compound  symmetry  system  theory  harmonic heat capacity at 298 K by a learned potential [J/(mol K)]
sodalite-type Ca$_4$Al$_6$O$_{13}$  -  -  a learned potential, harmonic, at constant volume, on a structure that the potential relaxed and DFT didn't  396
tetragonal BeFeF$_4$  I4$_1$/amd  -  a learned potential, harmonic, at constant volume, on a structure that the potential relaxed and DFT didn't  114.0
tetragonal Ta$_5$SnAs$_4$  I4$_1$  element: Sn  a learned potential, harmonic, at constant volume, on a structure that the potential relaxed and DFT didn't  234
orthorhombic Li$_2$WO$_4$  P2$_1$2$_1$2$_1$  -  a learned potential, harmonic, at constant volume, on a structure that the potential relaxed and DFT didn't  125.3
CsErCdTe3  Cmcm  element: Cs  a learned potential, harmonic, at constant volume, on a structure that the potential relaxed and DFT didn't  147.0
tetragonal SrLaOs$_2$N$_4$  P4/mmm  -  a learned potential, harmonic, at constant volume, on a structure that the potential relaxed and DFT didn't  155.2
orthorhombic CsRb$_2$Au$_3$  Cmcm  element: Cs  a learned potential, harmonic, at constant volume, on a structure that the potential relaxed and DFT didn't  148.8
monoclinic Na$_5$LiB$_6$O$_{12}$  C2  element: Li  a learned potential, harmonic, at constant volume, on a structure that the potential relaxed and DFT didn't  382